Calculated properties

| Compound | Space group | System | Theory | Remark | Result | observed |
|---|---|---|---|---|---|---|
| ZnTe | Cmcm | electrons | r2SCAN+SOC | The undoped crystal's own electrons and holes change the coefficient by 10 μV/K or more up to 10²¹ per cm³ at 300 K, up to 10²¹ at 600 K and up to 10²¹ at 900 K, and the second set's often at heavier doping and lower temperature too. Those values, of which some even have their sign reversed, hang on the overlap, and on giving electrons and holes the same relaxation time. r2SCAN can close a real gap | Seebeck coefficient S at T = 900 K and doping concentration 1e+18 cm⁻³ 20 uV/K; Seebeck coefficient S at T = 900 K and doping concentration 1e+19 cm⁻³ 20 uV/K; Seebeck coefficient S at T = 900 K and doping concentration 1e+20 cm⁻³ 20 uV/K; Seebeck coefficient S at T = 900 K and doping concentration 1e+21 cm⁻³ 17 uV/K | - |
| MnSO4·5H2O | P-1 | - | r2SCAN+U+rVV10 | - | oxygen 2p occupation number per atom 5.0; normalized first moment of the occupied O 2p projected density of states about the VBM -4.85 eV | - |
| LaBSe3 | #33 | - | DFT-r2SCAN | - | average Bader volume per La atom 21.8 Å³; average Bader volume per B atom 7.7 Å³; average Bader volume per Se atom 30.7 Å³ | - |
| Pb2CdSSe2 | #44 | - | PET-MAD-S 1.6 (machine-learned potential) | - | formation enthalpy -0.7 eV/atom | - |
| In7N3Sb2As2 | #1 | - | DFT-r2SCAN | - | formation enthalpy -0.1 eV/atom | - |
| ReGaGe | #107 | - | DFT-r2SCAN | - | rhenium 5d occupation number per atom 6.2; normalized first moment of the occupied Re 5d projected density of states about the VBM -2.78 eV; gallium 4s occupation number per atom 1.0; normalized first moment of the occupied Ga 4s projected density of states about the VBM -7.16 eV; gallium 4p occupation number per atom 2.1; normalized first moment of the occupied Ga 4p projected density of states about the VBM -4.96 eV | - |
| gallium monophosphide | #136 | - | DFT-r2SCAN | - | pressure coefficient of the band gap dE_g/dP 12.4 meV/GPa; calculated band-gap deformation potential dE_g/d ln V -0.99 eV; calculated volume deformation potential of the minimum direct band gap 2.07 eV; bulk modulus 80.2 GPa | GaP (cubic, F-43m): bulk modulus 89 GPa; GaP (zincblende, F-43m): pressure slope of the gap -14 meV/GPa (indirect gap) |
| ZnO–GeO2–WO3–In2O3 glass (45.4 mol% ZnO, 30.9 mol% GeO2, 20.6 mol% WO3, 3.1 mol% In2O3) | - | - | r2SCAN+rVV10 | a learned potential made the glass; this method failed its lab check; its conductivities tend to be low | vibrational thermal conductivity at 600 K in the Allen–Feldman model 0.653 W/mK | - |
| Ag6SeO6 | #148 | biaxially strained by -2% in the (11-20) plane | DFT-r2SCAN | - | calculated band gap 0.2 eV | - |
| Cd2HgZn3S6 | #156 | - | DFT-r2SCAN | - | lowest Γ-point phonon frequency excluding acoustic modes (imaginary reported as negative) 22.78 cm⁻¹; direction-averaged lattice contribution to the thermal conductivity at 300 K 2.682 W/mK; lattice thermal conductivity κ_⊥ (normal to c) at 300 K 3.429 W/mK; average lattice thermal conductivity of the isotopically pure crystal at 300 K 2.747 W/mK | - |
| Au8ZnAl2 | #12 | - | DFT-r2SCAN | - | gold 5d occupation number per atom 9.7; mean energy of the filled gold 5d states measured from the Fermi level -4.98 eV; zinc 3d occupation number per atom 10; mean energy of the filled zinc 3d states measured from the Fermi level -7.58 eV; aluminum 3p occupation number per atom 2.5; mean energy of the filled aluminum 3p states measured from the Fermi level -4.71 eV | - |
| NbRu3 | #139 | Mn_Ru (site 2 of 2), 1 out of 24 | DFT-r2SCAN | - | substitution energy E_sub 0.0 eV | - |